{"formula": "BaAl₂O₇B₂", "sg": "No. 155", "xc": "r2SCAN", "remark": "signs depend on the cell's orientation", "ionic contribution to the clamped EO tensor element r11 [pm/V]": 0.39, "ionic contribution to the clamped EO tensor element r41 [pm/V]": -0.53}
{"formula": "beta-AuTi₃", "xc": "r2SCAN", "shortest Ti–Ti bond length [Å]": 2.54, "shortest Ti–Au distance [Å]": 2.84}
{"formula": "RhSi(110)/RuO₂(110) stack", "xc": "r2SCAN+rVV10", "work of separation [J/m^2]": 2.27, "closest atomic contact across the interface [Å]": 1.63, "CPD [eV]": -0.398}
{"formula": "Re2Pd5Cu", "sg": "I4/mmm", "xc": "BEEF-vdW", "remark": "doubtful", "total magnetic moment per atom [μ_B/atom]": 0.55}